Computed values

ZrWCr (space group Imma, No. 74)
functional: r2SCAN
bulk modulus B_0: 157 GPa

ZnPbP2 (space group I-42d, No. 122), biaxial ε_∥ = +3%, (001) plane
functional: HSE06
computed electronic band gap: 0.3 eV